DFT results

When Mn2Pd9Au in P4/mmm, no. 123 is calculated with DFT-r2SCAN, the 3d-projected electron count per Mn site in the occupied bands is 5.4, the centroid of the occupied Mn 3d PDOS (EF = 0) is -2.86 eV, the 4d-projected electron count per Pd site in the occupied bands is 9.3, the centroid of the occupied Pd 4d PDOS (EF = 0) is -2.55 eV, the 5d-projected electron count per Au site in the occupied bands is 9.7 and the centroid of the occupied Au 5d PDOS (EF = 0) is -4.13 eV. When Na3FeB4O9 in P2_1/m, no. 11 is calculated with r²SCAN+U, the 3d-projected electron count per Fe site in the occupied bands is 5.7, the DOS-weighted average of E − E_VBM over occupied Fe 3d states is -4.97 eV, the 2p-projected electron count per B site in the occupied bands is 1.1, the DOS-weighted average of E − E_VBM over occupied B 2p states is -4.85 eV, the 2p-projected electron count per O site in the occupied bands is 5.0 and the DOS-weighted average of E − E_VBM over occupied O 2p states is -2.73 eV. When SrAu4In in F-43m is calculated with DFT-r2SCAN, the 5d-projected electron count per Au site in the occupied bands is 9.7, the centroid of the occupied Au 5d PDOS (EF = 0) is -4.52 eV, the 5s-projected electron count per In site in the occupied bands is 1.6, the centroid of the occupied In 5s PDOS (EF = 0) is -5.05 eV, the 5p-projected electron count per In site in the occupied bands is 2.5 and the centroid of the occupied In 5p PDOS (EF = 0) is -2.53 eV. When V4As2N in Pbam is calculated with DFT-r2SCAN, the 2p-projected electron count per N site in the occupied bands is 4.1 and the centroid of the occupied N 2p PDOS (EF = 0) is -6.17 eV. When KBaInAs2 in C2/m, no. 12 is calculated with r²SCAN+rVV10, the 3p-projected electron count per K site in the occupied bands is 6.0, the DOS-weighted average of E − E_VBM over occupied K 3p states is -14.52 eV, the 5p-projected electron count per Ba site in the occupied bands is 6.0, the DOS-weighted average of E − E_VBM over occupied Ba 5p states is -13.35 eV, the 5s-projected electron count per In site in the occupied bands is 1.1 and the DOS-weighted average of E − E_VBM over occupied In 5s states is -5.57 eV. When Ba2InGa4Sn3 in P-4m2, no. 115 is calculated with DFT-r2SCAN, the 5p-projected electron count per Sn site in the occupied bands is 2.8 and the centroid of the occupied Sn 5p PDOS (EF = 0) is -3.26 eV. When Rb2FeNpO6 in Fm-3m, no. 225 is calculated with r²SCAN+U, the 4p-projected electron count per Rb site in the occupied bands is 5.9, the DOS-weighted average of E − E_VBM over occupied Rb 4p states is -8.44 eV, the 3d-projected electron count per Fe site in the occupied bands is 5.6, the DOS-weighted average of E − E_VBM over occupied Fe 3d states is -6.01 eV, the 6d-projected electron count per Np site in the occupied bands is 1.8 and the DOS-weighted average of E − E_VBM over occupied Np 6d states is -3.28 eV. We ran DFT-r2SCAN on cubic CsMgPO4·6H2O and found that its 2p-projected electron count per O site in the occupied bands is 5.1 and its DOS-weighted average of E − E_VBM over occupied O 2p states is -3.00 eV. When C7H6ClNO3S in P2_1/c, no. 14 is calculated with r²SCAN+rVV10, the 2p-projected electron count per C site in the occupied bands is 2.8, the DOS-weighted average of E − E_VBM over occupied C 2p states is -4.87 eV, the 1s-projected electron count per H site in the occupied bands is 0.7, the DOS-weighted average of E − E_VBM over occupied H 1s states is -5.89 eV, the 2p-projected electron count per O site in the occupied bands is 4.5 and the DOS-weighted average of E − E_VBM over occupied O 2p states is -3.52 eV. We ran DFT-r2SCAN on Nb2PtSn in P4/mmm, no. 123 and found that its 5p-projected electron count per Sn site in the occupied bands is 2.8 and its centroid of the occupied Sn 5p PDOS (EF = 0) is -3.95 eV. We ran r²SCAN+rVV10 on Rb2BeGeSe4 in Fddd and found that its 4p-projected electron count per Rb site in the occupied bands is 6.0, its DOS-weighted average of E − E_VBM over occupied Rb 4p states is -10.76 eV, its 4s-projected electron count per Ge site in the occupied bands is 1.2, its DOS-weighted average of E − E_VBM over occupied Ge 4s states is -9.29 eV, its 4p-projected electron count per Ge site in the occupied bands is 2.2 and its 4p-projected electron count per Se site in the occupied bands is 4.7. When Na2TlAgCl6 in R3, no. 146 is calculated with r²SCAN+rVV10, the 6s-projected electron count per Tl site in the occupied bands is 1.1, the DOS-weighted average of E − E_VBM over occupied Tl 6s states is -6.45 eV, the 6p-projected electron count per Tl site in the occupied bands is 1.3, the 4d-projected electron count per Ag site in the occupied bands is 9.9, the DOS-weighted average of E − E_VBM over occupied Ag 4d states is -1.71 eV and the 3p-projected electron count per Cl site in the occupied bands is 5.5. We ran DFT-r2SCAN on LaAg4Ga in F-43m, no. 216 and found that its 4s-projected electron count per Ga site in the occupied bands is 1.4, its DOS-weighted average of E − E_VBM over occupied Ga 4s states is -5.69 eV, its 4p-projected electron count per Ga site in the occupied bands is 2.5 and its DOS-weighted average of E − E_VBM over occupied Ga 4p states is -1.81 eV. When CrCoRuAl in F-43m, no. 216 is calculated with DFT-r2SCAN, the 3p-projected electron count per Al site in the occupied bands is 2.3 and the DOS-weighted average of E − E_VBM over occupied Al 3p states is -3.56 eV. When Rb2KMnH6 in Fm-3m is calculated with DFT-r2SCAN, the 1s-projected electron count per H site in the occupied bands is 1.4 and the DOS-weighted average of E − E_VBM over occupied H 1s states is -3.89 eV. We ran r²SCAN+U on Cs2BaV3F12 in C2/m and found that its 2p-projected electron count per F site in the occupied bands is 5.7 and its centroid of the occupied F 2p PDOS (EF = 0) is -6.23 eV. We ran DFT-r2SCAN on moëloite (Pb6Sb6S17) and found that its 3p-projected electron count per S site in the occupied bands is 4.6 and its DOS-weighted average of E − E_VBM over occupied S 3p states is -2.65 eV. When Na3Ga(PO4)2 in P-1, no. 2 is calculated with DFT-r2SCAN, the 4s-projected electron count per Ga site in the occupied bands is 0.5, the DOS-weighted average of E − E_VBM over occupied Ga 4s states is -7.13 eV, the 4p-projected electron count per Ga site in the occupied bands is 0.8, the DOS-weighted average of E − E_VBM over occupied Ga 4p states is -4.96 eV, the 3p-projected electron count per P site in the occupied bands is 1.1 and the DOS-weighted average of E − E_VBM over occupied P 3p states is -4.71 eV. We ran DFT-r2SCAN on TbB6 in Pm-3m, no. 221 and found that its 5d-projected electron count per Tb site in the occupied bands is 1.7, its centroid of the occupied Tb 5d PDOS (EF = 0) is -4.75 eV, its 2p-projected electron count per B site in the occupied bands is 2.5 and its centroid of the occupied B 2p PDOS (EF = 0) is -6.28 eV. When FeTa4Te4 in Pbam is calculated with r²SCAN+rVV10, the 5p-projected electron count per Te site in the occupied bands is 4.3 and the centroid of the occupied Te 5p PDOS (EF = 0) is -3.06 eV. When NaCeClF4 in C2/m, no. 12 is calculated with DFT-r2SCAN, the 5d-projected electron count per Ce site in the occupied bands is 1.2, the DOS-weighted average of E − E_VBM over occupied Ce 5d states is -3.77 eV, the 4f-projected electron count per Ce site in the occupied bands is 0.8, the DOS-weighted average of E − E_VBM over occupied Ce 4f states is -2.46 eV, the 3p-projected electron count per Cl site in the occupied bands is 5.3 and the DOS-weighted average of E − E_VBM over occupied Cl 3p states is -0.96 eV. When CsCeCl4 in Cmcm is calculated with r²SCAN+U, the 5p-projected electron count per Cs site in the occupied bands is 6.0, the DOS-weighted average of E − E_VBM over occupied Cs 5p states is -7.56 eV, the 5d-projected electron count per Ce site in the occupied bands is 1.5, the 4f-projected electron count per Ce site in the occupied bands is 1.2, the DOS-weighted average of E − E_VBM over occupied Ce 4f states is -0.19 eV and the 3p-projected electron count per Cl site in the occupied bands is 5.5. When C7H6ClNO4S in P-1, no. 2 is calculated with r²SCAN+rVV10, the 2p-projected electron count per C site in the occupied bands is 2.9, the DOS-weighted average of E − E_VBM over occupied C 2p states is -4.45 eV, the 1s-projected electron count per H site in the occupied bands is 0.7, the DOS-weighted average of E − E_VBM over occupied H 1s states is -5.14 eV, the 2p-projected electron count per O site in the occupied bands is 4.6 and the DOS-weighted average of E − E_VBM over occupied O 2p states is -2.75 eV. When Ag2BiSnSe4 in R3m, no. 160 is calculated with DFT-r2SCAN, the 4d-projected electron count per Ag site in the occupied bands is 9.8, the centroid of the occupied Ag 4d PDOS (EF = 0) is -3.64 eV, the 6s-projected electron count per Bi site in the occupied bands is 2.0, the centroid of the occupied Bi 6s PDOS (EF = 0) is -10.74 eV, the 6p-projected electron count per Bi site in the occupied bands is 2.4 and the 5s-projected electron count per Sn site in the occupied bands is 1.8. We ran DFT-r2SCAN on Sc2Rh5InGe2 in P4/mbm, no. 127 and found that its 3d-projected electron count per Sc site in the occupied bands is 1.7, its centroid of the occupied Sc 3d PDOS (EF = 0) is -2.70 eV, its 4d-projected electron count per Rh site in the occupied bands is 8.4, its centroid of the occupied Rh 4d PDOS (EF = 0) is -2.89 eV, its 5s-projected electron count per In site in the occupied bands is 1.1 and its centroid of the occupied In 5s PDOS (EF = 0) is -6.61 eV. When ScPdZn2 in Fm-3m is calculated with DFT-r2SCAN, the 3d-projected electron count per Sc site in the occupied bands is 2.3, the centroid of the occupied Sc 3d PDOS (EF = 0) is -1.85 eV, the 4d-projected electron count per Pd site in the occupied bands is 9.4, the centroid of the occupied Pd 4d PDOS (EF = 0) is -3.22 eV, the 3d-projected electron count per Zn site in the occupied bands is 9.9 and the centroid of the occupied Zn 3d PDOS (EF = 0) is -7.35 eV. When Sr2Pt4InBi3 in P-4m2 is calculated with r²SCAN+rVV10, the 6s-projected electron count per Bi site in the occupied bands is 1.8, the centroid of the occupied Bi 6s PDOS (EF = 0) is -11.52 eV, the 6p-projected electron count per Bi site in the occupied bands is 3.5 and the centroid of the occupied Bi 6p PDOS (EF = 0) is -3.74 eV. We ran r²SCAN+rVV10 on C32H34N4O2 in P-1, no. 2 and found that its 2p-projected electron count per C site in the occupied bands is 2.8, its DOS-weighted average of E − E_VBM over occupied C 2p states is -5.66 eV, its 1s-projected electron count per H site in the occupied bands is 0.6, its DOS-weighted average of E − E_VBM over occupied H 1s states is -5.96 eV, its 2p-projected electron count per O site in the occupied bands is 4.4 and its DOS-weighted average of E − E_VBM over occupied O 2p states is -3.97 eV. When FrP15 in P-1 is calculated with r²SCAN+rVV10, the 3p-projected electron count per P site in the occupied bands is 3.4 and the DOS-weighted average of E − E_VBM over occupied P 3p states is -3.86 eV. We ran r²SCAN+rVV10 on PbS2 in Pa-3 and found that its 6s-projected electron count per Pb site in the occupied bands is 2.0, its DOS-weighted average of E − E_VBM over occupied Pb 6s states is -7.99 eV, its 6p-projected electron count per Pb site in the occupied bands is 1.5, its 3p-projected electron count per S site in the occupied bands is 4.4 and its DOS-weighted average of E − E_VBM over occupied S 3p states is -4.06 eV. When MnCr3(PO4)6 in P1, no. 1 is calculated with r²SCAN+U, the 3d-projected electron count per Mn site in the occupied bands is 4.7, the DOS-weighted average of E − E_VBM over occupied Mn 3d states is -4.46 eV, the 3d-projected electron count per Cr site in the occupied bands is 3.9, the DOS-weighted average of E − E_VBM over occupied Cr 3d states is -3.73 eV, the 3p-projected electron count per P site in the occupied bands is 1.0 and the DOS-weighted average of E − E_VBM over occupied P 3p states is -5.44 eV. We ran DFT-r2SCAN on SrIrSn2 in P2_1/m, no. 11 and found that its 5d-projected electron count per Ir site in the occupied bands is 8.3, its centroid of the occupied Ir 5d PDOS (EF = 0) is -2.47 eV, its 5s-projected electron count per Sn site in the occupied bands is 1.5, its centroid of the occupied Sn 5s PDOS (EF = 0) is -7.68 eV, its 5p-projected electron count per Sn site in the occupied bands is 2.9 and its centroid of the occupied Sn 5p PDOS (EF = 0) is -2.88 eV.